* BaSrPbF6 [Imm2], +1% strain applied along the [100] axis: HSE06 a-axis length 4.285 angstrom, lattice constant b 5.977 angstrom, c 12.64 angstrom, volumetric mass density 5.605 g/cm³, mean nearest-neighbor separation 2.540 angstrom, shortest bond length from Sr to its first coordination sphere 2.519 angstrom
* LiTlInI3 [P21/m]: r²SCAN+rVV10 EFG Vzz (Li) 0.023 ×10²¹ V/m², lithium electric field gradient (EFG) asymmetry parameter 0.14, magnitude of e²qQ/h at the Li site 0.022 MHz, highest Li NQR frequency 0.011 MHz, EFG Vzz (Tl) 6.77 ×10²¹ V/m², thallium electric field gradient (EFG) asymmetry parameter 0.15
* Li2CeYF8 [I-4]: r²SCAN+U enthalpy of formation -4.04 eV per atom
* Sr2YScAg4Zn2 [C222]: r2SCAN enthalpy of formation -0.19 eV per atom
* Fe2PdSn [F-43m]: r2SCAN volumetric mass density 9.41 g/cm³, decomposition energy ΔEd (compound minus competing phases) 179 meV/atom, E_coh per atom 4.25 eV per atom, N(EF) 0.38 per eV per atom
* L12 Fe3Al: r2SCAN interband contribution to ε2 at 0.5 eV 33, interband contribution to ε2 at 0.75 eV 51, interband contribution to ε2 at 1 eV 52, interband contribution to ε2 at 1.25 eV 53, interband contribution to ε2 at 1.5 eV 39, interband contribution to ε2 at 2 eV 24
* Li2HgSn2F12 [Cmm2]: evGW0 calculated energy band gap 7.48 eV
* La2Rh4AlGe3 [P-4m2]: r2SCAN dNN(Rh–Ge) 2.49 angstrom, dNN(Rh–Al) 2.52 angstrom, dNN(La–Rh) 3.24 angstrom
* La2W3O12 [C2/c], V_La migration, ion charge: 3, path: the easiest that leads in all three directions: r²SCAN on a learned potential's paths Em (3D) 3.03 eV
* MgBi2O6 [P42/mnm], under biaxial strain of -1% in the (001) plane: r2SCAN strain along the (001) plane normal 0.729 %
* LiNbFeGe [F-43m]: r2SCAN energy above hull (E_hull) 132 meV/atom, E_coh per atom 4.37 eV per atom, volumetric mass density 7.52 g/cm³
* HgBeSe2 [I-42d], point defect V_Hg: r²SCAN with HSE06 band edges ZPL of the conduction-band-to-defect transition (initial charge state -1) 1.27 eV, relaxation energy E_rel (electron capture, initial charge -1) 0.46 eV, average phonon energy ⟨ħω⟩ for electron trapping at a defect of charge -1 33 meV, classical barrier for nonradiative electron capture in the -1 charge state 0.35 eV, free-to-bound emission peak (radiative electron capture, initial q = -1) 0.80 eV, spectral width of the emission at T = 300 K (e⁻ capture, initial q = -1) 0.39 eV
* FrBi2S4 [P-1]: r²SCAN+rVV10 EFG Vzz (Fr) 9.73 ×10²¹ V/m², francium electric field gradient (EFG) asymmetry parameter 0.47
* Zn3Ga2Cr12S24 [I-4m2]: r2SCAN Bader volume averaged over Zn sites 13.3 Å3, Bader volume averaged over Ga sites 13.0 Å3, Bader volume averaged over Cr sites 9.6 Å3, Bader volume averaged over S sites 23.6 Å3
* Rb2PuHCl6 [P-1]: r²SCAN+rVV10 saturation magnetic polarisation Js 0.20 T
* BaTb2NiO5 [Immm]: r²SCAN+U mean vibrational wavenumber of the Ba sublattice 93 1/cm, mean vibrational wavenumber of the Tb sublattice 147 1/cm, mean vibrational wavenumber of the Ni sublattice 230 1/cm, mean vibrational wavenumber of the O sublattice 375 1/cm
* Heusler ScPd2In, (111)-oriented surface, top layer Sc, then Pd: r2SCAN work function Φ 2.79 eV
* amorphous Ga11Te89: r²SCAN with HSE06's shift (remark: a learned potential made the glass) optical constant n at 1550 nm 4.746
* SrAg2SbAs [P4/nmm], (100)-oriented surface, 4.6-Å-thick slab: r2SCAN (remark: doubtful) DOS within ~0.2 eV of EF 0.502 states/eV per atom
* Mo2CoRh5 [Amm2]: r2SCAN C11 503 GPa, C12 159 GPa, C13 191 GPa, C22 493 GPa, C23 169 GPa, C33 468 GPa
* Zr3WFe8 [R3m]: r2SCAN Zr 4d contribution to N(EF) in states per eV per Zr atom 0.48, W 5d contribution to N(EF) in states per eV per W atom 1.33, Fe 3d contribution to N(EF) in states per eV per Fe atom 0.44
* CaAuGa [Imm2]: r2SCAN calculated energy band gap 0.00 eV
* Ni2CuC2 [R-3m]: r²SCAN+rVV10 (remark: the magnetic order is undecided) highest magnetic moment on any atom 0.82 μ_B, saturation magnetic polarisation Js 0.00 T, Fermi-level spin polarization magnitude 0.00 %, ferromagnetic stabilization energy relative to the lowest competing magnetic order -2 meV per magnetic atom
* C12H12ClFN2O3 [P-1]: r2SCAN r2SCAN gap without SOC 2.16 eV